Crystal, Symmetry, Case, Theory, Result
tetragonal Sr3GeO5, P4/ncc, "N-on-O substitution (N_{O}), on the 16g position, fractional coordinates 0.16, 0.58, 0.4", r2SCAN with HSE06 band edges, (0/+) thermodynamic transition level above the valence band edge 0.72 eV; (0/+) thermodynamic transition level below the conduction band edge 3.90 eV; (−/0) thermodynamic transition level above the valence band edge 1.48 eV; (−/0) thermodynamic transition level below the conduction band edge 3.15 eV
CaIrAsO6, P-31c, -, r2SCAN shifted to the HSE06 gap, "theoretical absorption edge offset above E_g 0.18 eV; direct absorption onset at α = 10 μm⁻¹ 1.43 eV; ideal solar cell efficiency η (thickness L = 0.5 μm, direct absorption) 26.1 %"
monoclinic Zn2O2F4, C2/m, -, r2SCAN+rVV10, V/N 12.7 Å3/atom
tetragonal In2MgGeN4, I-42m, -, HSE06, theoretical band gap E_g 1.98 eV